Calculated properties

compound, symmetry, case, method, remark, result
La2Mg2Te5, "P4_2/nmc, No. 137", -, DFT (r2SCAN), -, E_form -1.49 eV per atom
AuCuRhY, "Pmmm, No. 47", -, DFT (r2SCAN), -, "absorption cross section per particle volume (C_abs/V) for a small sphere immersed in water, 400 to 700 nm 11 μm²/μm³; absorption cross section per particle volume (C_abs/V) for a small sphere immersed in water, 700 to 1350 nm 2.9 μm²/μm³"
Cu2CdSiSe4, Pmn21, P on Si's site, r2SCAN with HSE06 band edges, -, "PL FWHM (300 K, hole capture, initial charge 0) 0.26 eV"
NiPdZr2, "Amm2, No. 38", -, DFT (r2SCAN), -, unscreened free-electron (Drude) plasma energy 3.57 eV; lowest principal unscreened plasma frequency 3.17 eV; energy of the lowest-lying plasmon 14.00 eV; opaque-surface solar absorptance α_sol 42 %; luminous transmittance of a 10 nm thick film 24 %; bandwidth of hyperbolic dispersion 0.00 eV
Cl4NbOTl, "Pbca, No. 61", -, r2SCAN+rVV10 shifted to the HSE06 gap, -, static refractive index n(0) 2.08; clamped-ion dielectric permittivity ε(∞) 4.34; real part of the complex refractive index at 589 nm 2.21; birefringence Δn at long wavelengths 0.161; birefringence Δn at 589 nm 0.258; Abbe coefficient 9.0
LaO2Zr, "P3, No. 143", -, DFT (r2SCAN), the magnetic order is undecided, maximum local magnetic moment 0.07 μB; magnetisation μ0M 0.02 T; modulus of the electron spin polarization P(EF) 16 %
GaHfTa2, "Cmcm, No. 63", -, DFT (r2SCAN), -, unscreened free-electron (Drude) plasma energy 4.30 eV; lowest principal unscreened plasma frequency 2.83 eV; energy of the lowest-lying plasmon 19.27 eV; −ε1/ε2 at 633 nm 0.22; opaque-surface solar absorptance α_sol 40 %; luminous transmittance of a 10 nm thick film 28 %
LaOPTi, "P4/nmm, No. 129", -, DFT (r2SCAN), -, CIELAB lightness L* 52; a* coordinate in CIELAB color space 3; b* (CIELAB color) -10; colour coordinate C* (CIELAB) 10
L21 MnPbRh2, -, -, "r2SCAN, from the optical spectrum", -, "ωp,intra 4.68 eV"
Zr5AgSb3, P63/mcm, "(0001) surface, ending in Zr3Sb3 over Zr2Ag", DFT (r2SCAN), -, vacuum work function 3.73 eV
Al3BaZn, "I4mm, No. 107", "germanium-on-aluminum substitution (5-fold site), substituted fraction x = 1/15", r2SCAN+SOC, doubtful: it includes the strain energy of another functional's geometry, substitution energy -0.55 eV
Pb2SeI2, R-3m, -, r2SCAN+rVV10, -, normalized first moment of the occupied I 5p projected density of states about the VBM -1.97 eV
4H-SiC, P63mc, Cl on C's site next to Mg on Si's site, hybrid DFT (HSE06), -, trap level Et − Ev (+1/0) 2.48 eV; trap depth Ec − Et (+1/0) 0.66 eV; trap level Et − Ev (0/-1) 2.80 eV; trap depth Ec − Et (0/-1) 0.34 eV
Cu7Sc2, "R-3m, No. 166", -, DFT (r2SCAN), "metallic, and in good metals electrons carry most of the heat", ratio of bulk modulus to shear modulus 2.59; longitudinal sound velocity vL 5.25 km s⁻¹; transverse speed of sound 2.65 km s⁻¹; average sound velocity 2.97 km s⁻¹; Debye temperature (ΘD) 367 K; minimum lattice contribution to the thermal conductivity 1.0 W m-1 K-1
Ir4Pt5, "I4/mmm, No. 139", -, rVV10, doubtful: it includes the strain energy of another functional's geometry, E_form 0.17 eV per atom
BaCaCoMnO5, "I4/mmm, No. 139", "uniaxial [001] strain of +2%, laterally clamped", DFT (r2SCAN), -, magnetic moment 0.78 μB per atom